QSGW with the vertex predicts that Sr3PCl3 [Pm-3m, #221] has a vertex-corrected QSGW band gap of 3.60 eV and a minimum direct band gap from QSGW with vertex corrections of 3.60 eV.